Task: estimate the r2SCAN meta-GGA result for AuMn₂Zr₃(110) surface [P4/mmm, #123] (8.9 Å film) (remark: doubtful).
Answer: workfunction 3.83 eV

Q: What does r2SCAN meta-GGA give for Ca₄Sr₂Ba(112̄0) surface [P3m1, #156] (6.0 Å film)?
A: The workfunction is 2.61 eV.

Q: What does DFT (PBEsol) give for InIr₂Ti(110) surface [P4/mmm, #123] (4.2 Å film)?
A: The workfunction is 4.59 eV.

Task: estimate the r2SCAN meta-GGA result for WNb₃(211) surface [Fm3̄m, #225].
Answer: workfunction 3.82 eV

Q: What does WC give for HfPo(112̄0) surface [P6₃/mmc, #194] (5.6 Å film)?
A: The workfunction is 3.69 eV.

Q: What does r2SCAN meta-GGA give for TiGeSb(112) surface [P4/nmm, #129]?
A: The workfunction is 4.53 eV.

Q: What does DFT (PBEsol) give for CuNiSr₂P₂(112̄0) surface [P6̄m2, #187] (9.9 Å film)?
A: The workfunction is 3.39 eV.

Q: What does DFT (PBEsol) give for the (001) surface of Mn5Co6Si [Immm] (5.9 Å film)?
A: The workfunction is 4.88 eV.

Task: estimate the r2SCAN meta-GGA result for double perovskite ReCaSr₂O₆(111) surface.
Answer: workfunction 3.30 eV

Q: What does r2SCAN+rVV10 give for In₃Pt₂(101̄0) surface [P3̄m1, #164]?
A: The workfunction is 4.37 eV.

Task: estimate the DFT (PBEsol) result for InAu₈(100) surface [C2/m, #12] (17.2 Å film).
Answer: workfunction 5.00 eV

Task: estimate the r2SCAN meta-GGA result for the (111) surface of CoO2 [Pbcn].
Answer: workfunction 6.58 eV

Q: What does r2SCAN meta-GGA give for the (102) surface of HoScPd [Pnma]?
A: The workfunction is 2.91 eV.

Q: What does DFT (PBEsol) give for InPd₂SrSi(100) surface [P4/nmm, #129] (8.7 Å film)?
A: The workfunction is 3.66 eV.

Task: estimate the r2SCAN meta-GGA result for the (001) surface of Hf4ZrC4 [C2/m].
Answer: workfunction 3.38 eV

Task: estimate the DFT (PBEsol) result for the (310) surface of TiBe [Pm-3m].
Answer: workfunction 4.00 eV

Q: What does r2SCAN+rVV10 give for Mo₆AgTe₆(201̄) surface [C2/m, #12] (top layer Te, then Te and Mo)?
A: The workfunction is 4.97 eV.

Q: What does r2SCAN meta-GGA give for Nb₆Zr(134̄1) surface [R3̄, #148]?
A: The workfunction is 3.51 eV.

Task: estimate the HSE06 hybrid DFT result for NiYMg₂(001) surface [Cmcm, #63] (12.3 Å film).
Answer: workfunction 3.22 eV

Task: estimate the DFT (PBEsol) result for MoTaSi(100) surface [Pnma, #62] (10.2 Å film).
Answer: workfunction 3.69 eV

Task: estimate the r2SCAN meta-GGA result for Sn₄RuMg(110) surface [I4/mcm, #140] (top layer 2 Sn, then Sn).
Answer: workfunction 4.51 eV

Task: estimate the r2SCAN meta-GGA result for InAuSr(001) surface [Pnma, #62] (top layer In, then Au).
Answer: workfunction 3.76 eV

Q: What does r2SCAN+rVV10 give for B2 TlLa(221) surface?
A: The workfunction is 3.25 eV.

Task: estimate the r2SCAN meta-GGA result for beta-V₂O₅P(110) surface [I4₁/amd, #141] (top layer OP, then V₂O₄).
Answer: workfunction 4.00 eV